DFT results

Na3In2V3O12 (space group Ia-3d) by HSE06 -> theoretical direct gap E_g^dir 4.59 eV
C9H13N3OSSn (space group P21) by HSE06 -> theoretical direct gap E_g^dir 3.06 eV, theoretical SOC-corrected band gap 3.03 eV, theoretical minimum direct band gap with spin-orbit coupling 3.06 eV
Li5MnCl8 (space group Cmmm) by HSE06 -> theoretical direct gap E_g^dir 1.97 eV
Ga2GeSe4 (space group P-3m1) by r²SCAN+D4 -> theoretical direct gap E_g^dir 1.13 eV